First-principles data

compound & symmetry & system & method & remark & net spin moment [μ_B/atom] \\
\hline
lithium perrhenate (LiReO$_4$) & I4$_1$/acd & - & r2SCAN meta-GGA & - & 0.00 \\
Pa$_2$Rb$_3$Se$_5$Cl$_2$ & I4/mmm & - & r2SCAN+rVV10 & - & 0.00 \\
VNi2Pt & I4/mmm & - & r2SCAN meta-GGA & - & 0.00 \\
SnGa$_4$Sb$_2$Te & I-42m & - & r2SCAN meta-GGA & - & 0.00 \\
Sr19In8N7 & Fm-3m & - & r2SCAN+rVV10 & - & 0.00 \\
GeTeSe4 & P21/m & - & r2SCAN+rVV10 & - & 0.00 \\
Ni$_4$PtRh$_5$ & P3m1 & -2.4% [0001] uniaxial strain & r2SCAN meta-GGA & - & 0.66 \\
HgCrF6 & R-3 & - & r2SCAN meta-GGA & - & 0.25 \\
Ir$_2$Ni$_4$Co & C2/m & - & r2SCAN meta-GGA & - & 0.91 \\
Gd6BCl12 & R-3 & - & r2SCAN+rVV10 & - & 2.26 \\
V$_2$TiHfO$_8$ & - & (100)-oriented film, about 10 Å thick, orientation given in the ordered crystal's axes, with sulfur in place of the outermost oxygen & HISS & - & 0.20 \\
Ru$_3$Sr$_4$O$_{12}$ & R-3 & - & r2SCAN meta-GGA & - & 0.11 \\
NbNi$_3$O$_6$ & P-1 & - & r2SCAN+U & - & 0.05 \\
Ni$_5$CaSi$_3$ & Pnma & - & r2SCAN meta-GGA & - & 0.00 \\
tetranickel nitride (Ni$_4$N) & Pm-3m & +2.4% biaxial strain parallel to (001), zero out-of-plane strain & DFT (PBEsol) & - & 0.32 \\
FeCuBaO$_3$ & Ima2 & - & r2SCAN+U & - & 0.00 \\
PrRe₂Al₂C & P4/mmm & - & r2SCAN meta-GGA & 4f moments left out & 0.00 \\
MnYCsBr$_6$ & P312 & - & r2SCAN+U+rVV10 & - & 0.56 \\
Ti3MoRu & Cmcm & - & r2SCAN meta-GGA & - & 0.22 \\
CrCoTeO$_6$ & P-31c & - & r2SCAN+U & - & 0.11 \\
MnKP & P4/nmm & - & r2SCAN meta-GGA & - & 0.00 \\
MoKCsBr$_6$ & F-43m & same cell size and shape as CsKUBr$_6$ & PBEsol+SOC & - & 0.22 \\
Sc$_3$CuO$_6$ & Ibca & - & r2SCAN meta-GGA & - & 0.00 \\
Zn$_4$Au$_3$Mn & I4/mmm & - & r2SCAN meta-GGA & - & 0.52 \\
NpAcCe$_2$O$_8$ & Pmmm & - & r2SCAN meta-GGA & - & 0.00 \\
NbSrF$_6$ & C2 & - & r2SCAN meta-GGA & - & 0.00 \\
Fe2Pd3Ni3 & Pm & +0.75% biaxial strain in the (001) plane & DFT (PBEsol) & - & 1.05 \\
La3BiTe2 & Cmmm & - & r2SCAN meta-GGA & - & 0.00 \\
tetragonal arsenic pentoxide & - & - & r2SCAN meta-GGA & - & 0.00 \\
AuPdO$_2$ & C2/m & - & r2SCAN meta-GGA & - & 0.00 \\
Al$_3$LiNaSbTe$_4$ & Imm2 & - & r2SCAN+rVV10 & - & 0.00 \\
MnPtNi2 & P4/mmm & on the lattice of MnPtPd2 & r2SCAN meta-GGA & - & 1.47 \\